Calculated properties

## O4 Si1 Sn1 (F-43m)
rigid-ion Morse (force field) results
unit-cell volume: 540.7 Å³
number of formula units Z: 4

## Sr2Rh4NiSn3 (P-4m2)
PBEsol results
unit-cell volume (Z = 1): 205.1 Å³

## Al2 O13 V4 (C2/m)
r2SCAN+U results
unit-cell volume: 419.9 Å³
number of atoms in the cell: 38

## Ru8 Sc2 Ta5 V1 (I4/mmm)
r2SCAN results
unit-cell volume: 497.5 Å³
number of formula units Z: 2

## In2 Li2 S3 Se1 (C2)
PET-OMat-S+D3(BJ) (machine-learned potential) results
unit-cell volume: 367.1 Å³
number of formula units Z: 2

## Ru2 Zn1 Zr1 (P4/mmm)
BEEF-vdW results
unit-cell volume: 62.86 Å³
number of formula units Z: 1
volume per atom: 15.72 Å³

## CsCl-type caesium fluoride (Pm-3m)
SevenNet-0 (machine-learned potential) results
unit-cell volume: 50.79 Å³
number of formula units Z: 1

## Ag1 As1 (P63/mmc)
PET-OMAD-S (machine-learned potential) results
unit-cell volume: 77.14 Å³
number of formula units Z: 2

## half-Heusler LiInGe
r2SCAN results
unit-cell volume: 252.2 Å³
number of formula units Z: 4

## HfFeAs (Pnma)
PBE results
unit-cell volume (12 atoms): 179.5 Å³

## AgInSn (P42/mmc)
HISS results
unit-cell volume (6 atoms): 148.0 Å³

## V2TaMoSi4 (Pmm2)
TPSS results
unit-cell volume: 112.4 Å³
number of atoms in the cell: 8